{"compound": "CeLi2Se2S", "space_group": "Cmmm", "method": "DFT (r2SCAN)", "electron effective mass along the a axis [m₀]": 38, "electron m* (∥ c) [m₀]": 48}
{"compound": "CaNa2P4O12", "space_group": "P4/nbm", "method": "DFT (r2SCAN)", "conduction-band effective mass parallel to the ab plane [m₀]": 0.50, "electron m* (∥ c) [m₀]": 0.57}
{"compound": "Cs2NaAg3F12", "space_group": "R-3", "method": "DFT (r2SCAN)", "conduction-band effective mass parallel to the ab plane [m₀]": 47, "electron m* (∥ c) [m₀]": 33}
{"compound": "ScFr2F5", "space_group": "P4/mmm", "method": "DFT (r2SCAN)", "conduction-band effective mass parallel to the ab plane [m₀]": 0.50, "electron m* (∥ c) [m₀]": 0.70}
{"compound": "BaAgCmSe3", "space_group": "Cmcm", "method": "r2SCAN+rVV10", "electron effective mass along the a axis [m₀]": 0.52, "electron effective mass along b [m₀]": 1.0, "electron m* (∥ c) [m₀]": 1.1}
{"compound": "CuLuCaSe3", "space_group": "Cmcm", "method": "DFT (r2SCAN)", "electron effective mass along the a axis [m₀]": 0.33, "electron m* (∥ c) [m₀]": 1.1, "electron effective mass along b [m₀]": 1.3}
{"compound": "Rb4Mg3Cl10", "space_group": "I4/mmm", "method": "r2SCAN+rVV10", "conduction-band effective mass parallel to the ab plane [m₀]": 0.40, "electron m* (∥ c) [m₀]": 0.64}
{"compound": "LaCuPCl", "space_group": "R-3m", "method": "r2SCAN+rVV10", "conduction-band effective mass parallel to the ab plane [m₀]": 0.78, "electron m* (∥ c) [m₀]": 0.85}
{"compound": "CrLa2BaO5", "space_group": "Immm", "method": "r2SCAN+U", "electron m* (∥ c) [m₀]": 0.66, "electron effective mass along b [m₀]": 1.0, "electron effective mass along the a axis [m₀]": 1.3}
{"compound": "Cd2CaRb3F9", "space_group": "P-3m1", "method": "DFT (r2SCAN)", "conduction-band effective mass parallel to the ab plane [m₀]": 0.51, "electron m* (∥ c) [m₀]": 0.59}
{"compound": "Zn2TeSe", "space_group": "R3m", "method": "r2SCAN+rVV10", "conduction-band effective mass parallel to the ab plane [m₀]": 0.14, "electron m* (∥ c) [m₀]": 0.15}
{"compound": "BiCe3Rb4S8", "space_group": "R-3m", "method": "r2SCAN+rVV10", "conduction-band effective mass parallel to the ab plane [m₀]": 8.3, "electron m* (∥ c) [m₀]": 30}
{"compound": "CuMgSe2O8", "space_group": "P21/c", "method": "DFT (r2SCAN)", "electron m* (∥ c) [m₀]": 4.2, "electron effective mass along b [m₀]": 10}
{"compound": "Tl2ReF7", "space_group": "C2/c", "method": "DFT (r2SCAN)", "electron effective mass along b [m₀]": 10, "electron effective mass me* at 18° from a [m₀]": 13, "effective electron mass at 18° to the ab-plane normal [m₀]": 33}
{"compound": "chalcopyrite InAlAs2", "space_group": "I-42d", "method": "r2SCAN+rVV10", "conduction-band effective mass parallel to the ab plane [m₀]": 0.092, "electron m* (∥ c) [m₀]": 0.094}
{"compound": "C14H26CdN2O14S2", "space_group": "P-1", "method": "r2SCAN+rVV10", "me* at 14° from the (100) plane normal [m₀]": 2.0, "effective electron mass along a direction 7° from [010] [m₀]": 5.1}
{"compound": "ScAlO3 (scandium aluminate)", "space_group": "P21/m", "method": "DFT (r2SCAN)", "electron effective mass along b [m₀]": 1.4, "effective electron mass at 3° to the ab-plane normal [m₀]": 5.9, "electron effective mass me* at 3° from a [m₀]": 10}
{"compound": "CaPdP2O7", "space_group": "Imma", "method": "DFT (r2SCAN)", "electron effective mass along the a axis [m₀]": 3.1, "electron m* (∥ c) [m₀]": 3.2}
{"compound": "Al(OH)2Br·2H2O", "space_group": "C2/c", "method": "r2SCAN+rVV10", "me* (3° from [10−1]) [m₀]": 0.42, "effective electron mass at 23° to the ab-plane normal [m₀]": 0.45, "electron effective mass along b [m₀]": 0.47}
{"compound": "Li2SiOS2", "space_group": "Cmc21", "method": "DFT (r2SCAN)", "electron effective mass along the a axis [m₀]": 0.56, "electron m* (∥ c) [m₀]": 1.1, "electron effective mass along b [m₀]": 1.6}
{"compound": "Sn2PdBa3O9", "space_group": "P-3m1", "method": "DFT (r2SCAN)", "conduction-band effective mass parallel to the ab plane [m₀]": 0.44, "electron m* (∥ c) [m₀]": 0.53}
{"compound": "GaIn2YS6", "space_group": "C2/c", "method": "r2SCAN+rVV10", "electron effective mass along b [m₀]": 0.60, "me* (4° from [10−1]) [m₀]": 0.76, "effective electron mass at 28° to the ab-plane normal [m₀]": 1.3}
{"compound": "IrK4O4", "space_group": "C2/m", "method": "DFT (r2SCAN)", "effective electron mass at 22° to the ab-plane normal [m₀]": 12, "electron effective mass along b [m₀]": 25}
{"compound": "Mg2WMoN4", "space_group": "P-6m2", "method": "DFT (r2SCAN)", "conduction-band effective mass parallel to the ab plane [m₀]": 0.43}
{"compound": "MgLaH5", "space_group": "Cmcm", "method": "DFT (r2SCAN)", "electron m* (∥ c) [m₀]": 0.47, "electron effective mass along the a axis [m₀]": 0.57, "electron effective mass along b [m₀]": 0.64}
{"compound": "NpFeKN3", "space_group": "P-1", "method": "DFT (r2SCAN)", "me* at 9° from the (100) plane normal [m₀]": 0.80, "me* (8° from [01−1]) [m₀]": 3.8, "me* (3° from [011]) [m₀]": 39}
{"compound": "MnCuF6", "space_group": "R-3", "method": "r2SCAN+U", "conduction-band effective mass parallel to the ab plane [m₀]": 4.8, "electron m* (∥ c) [m₀]": 3.5}
{"compound": "Ga2ZnSe3S", "space_group": "P1", "method": "DFT (r2SCAN)", "me* (17° from [1−1−1]) [m₀]": 0.18, "effective electron mass along a direction 18° from [010] [m₀]": 0.19, "effective electron mass at 19° to the ab-plane normal [m₀]": 0.24}
{"compound": "KBaBiO4", "space_group": "I4mm", "method": "DFT (r2SCAN)", "conduction-band effective mass parallel to the ab plane [m₀]": 0.65, "electron m* (∥ c) [m₀]": 0.97}
{"compound": "reidite (ZrSiO4)", "space_group": "I41/a", "method": "DFT (r2SCAN)", "conduction-band effective mass parallel to the ab plane [m₀]": 5.5, "electron m* (∥ c) [m₀]": 17}
{"compound": "AuMnAg2Cl8", "space_group": "P-1", "method": "r2SCAN+U", "me* (3° from [1−10]) [m₀]": 0.37, "me* (6° from [11−1]) [m₀]": 0.73, "conduction-band effective mass along the [111] axis [m₀]": 6.8}
{"compound": "TlHg2PuBr8", "space_group": "P-1", "method": "r2SCAN+rVV10", "effective electron mass at 12° to the ab-plane normal [m₀]": 14}